1. τ-MnAl (P4/mmm): DFT (r2SCAN) magnetisation μ0M in r2SCAN 0.00 T
2. chromium thorium osmium oxide (CrThOsO6) (P312): DFT (r2SCAN) magnetisation μ0M in r2SCAN 0.00 T
3. Rb2NaCrF6 (Fm-3m): DFT (r2SCAN) magnetisation μ0M in r2SCAN 0.24 T
4. chromium molybdenum fluoride (CrMoF6) (R-3): DFT (r2SCAN) magnetisation μ0M in r2SCAN 0.00 T
5. ReRb2I2Br4 (I4/m): DFT (r2SCAN) magnetisation μ0M in r2SCAN 0.00 T